Crystal & Space group & Functional & N(E$_F$) including spin-orbit coupling [per eV per atom] \\
\hline
tetragonal Sn$_3$RhY & I4mm, #107 & DFT (r2SCAN) & 0.30 \\